Computed values

At the PBE level, Mg2ZnO3 [Immm] shows a formation energy of -2.22 eV/atom.